hexagonal Sc3Ru2RhGa3 (P-62m); DFT-r2SCAN; reflectance (λ = 450 nm) 52 %; reflectance (λ = 550 nm) 49 %; reflectance (λ = 633 nm) 48 %; reflectance (λ = 650 nm) 50 %